Computed values

r²SCAN+rVV10 gives C13H13NO4 [P-1] a mean Bader charge (C) of 0.28 e, a mean Bader charge (H) of 0.21 e, a mean Bader charge (O) of -1.25 e and a mean Bader charge (N) of -1.39 e.
r2SCAN predicts that MoWO5 [Amm2] has a volume of 13 Å³ per atom.
r2SCAN predicts that Pt2RhSc4Zn [R-3m] has a nearest neighbours (Sc–Rh) of 2.79 Å, a nearest neighbours (Sc–Pt) of 2.81 Å and a nearest neighbours (Sc–Zn) of 2.85 Å.
r2SCAN predicts that Ti2Nb3Zn2 [C2/m] has a bulk modulus of 132 GPa.
PET-MAD-S 1.6+D3(BJ) (machine-learned potential) gives Mg2CdZnTe4 [I-42m] (-2% biaxial strain in the (001) plane) an energy relative to the unstrained cell of 3.542 meV/atom and a mean in-plane stress, positive in tension of -0.876 GPa.
PBEsol predicts that CsErS2 [R-3m] has a volume of 28 Å³ per atom.
r2SCAN predicts that Ag3Sn [P-6m2] has a plasma frequency of 8.57 eV, a rms Fermi velocity of 13.8 ×10⁵ m/s, a resistivity times mean free path of 9.52 ×10⁻¹⁶ Ω m², a lowest plasma frequency of 7.79 eV, a highest plasma frequency of 8.93 eV and a resistivity times mean free path along best axis of 8.70 ×10⁻¹⁶ Ω m².
r²SCAN+rVV10 predicts that P-3m1 MgCl2(0001) on I-42m Cu2ZnSiTe4(001) has a work of separation of 0.20 J/m², a shortest distance across of 3.14 Å and an interface dipole of -0.24 eV.
r2SCAN gives the (100) surface of Zn4P6N12Se [I-43m] (ending in 2 N over P4Se, from the bulk band edges) a surface ionization energy of 7.6 eV.
PET-OMat-S (machine-learned potential) gives CoMn2Zn [P4mm] a lowest optical phonon at the zone centre (negative if imaginary) of 141.3 cm⁻¹.
r²SCAN+D3(BJ) predicts that S3Se3Sn2Zr [P3m1] (under biaxial strain of +1% in the (0001) plane) (remark: without LO-TO splitting) has a highest zone-center phonon of 324 cm⁻¹.
PBEsol predicts that NiSiZr [P-62m] has a lowest optical phonon at the zone centre (negative if imaginary) of 121.3 cm⁻¹.
r2SCAN predicts that Ba3IrO6Sr [R-3c] has a mean phonon frequency (Ba) of 103 cm-1, a mean phonon frequency (Sr) of 161 cm-1, a mean phonon frequency (Ir) of 175 cm-1 and a mean phonon frequency (O) of 350 cm-1.
r²SCAN with spin–orbit coupling predicts that SrAl2O4 [P63] has a valence spin splitting of 0.00 meV and a conduction spin splitting of 0.00 meV.
r2SCAN predicts that the (001) surface of MnFe [Pmma] has a surface energy of 1.7 J/m².
r2SCAN predicts that the neutral silicon vacancy in BaN10Si7 [Pc] (Wyckoff position 2a at (0.42, 0.03, 0.34), Si-rich limit) has a change of net moment of 0.0 μB.
r²SCAN+DMFT at 600 K with a fixed double counting gives GeHfMn [Pnma] (double counting: fixed, bands: r2scan, kelvin: 600) a magnetic ions' share of the states at the poorer edge of the gap by DMFT, taken as 0 if there is no gap or a wide band sets it of 0.00 %.
r²SCAN+rVV10 predicts that cadmium telluromolybdate (CdMoTeO6) [P-42_1m] has an exfoliation energy of 34.6 meV/Å² and an exfoliation energy without the dispersion term of 16.3 meV/Å².
PBEsol predicts that the Pd6SnTe2 (10-10) surface [P-62m] (12.9 Å thick film) has a surface energy of 0.8 J/m².
r2SCAN gives NaAuGa3 [I4mm] a states at the Fermi level of 0.37 per eV per atom.
r2SCAN predicts that neutral antisite indium on the aluminum sublattice in ordered In0.75Al0.25As [P3m1] (vs. pure elements, 32 atoms/cell) has a formation energy of 0.3 eV.
HSE06 gives BiF8MoNa2 [P2/m] a calculated band gap of 2.6 eV.
r2SCAN predicts that Co4MnPb6 [Cm] has a largest atomic moment of 4.12 μB, a magnetisation of 0.48 T and a size of the spin polarisation at Fermi level of 21 %.
r²SCAN+rVV10 predicts that Br8InSn2Y [P2/m] has a field gradient Vzz (Sn) of -4.14 ×10²¹ V/m² and a field gradient's asymmetry (Sn) of 0.30.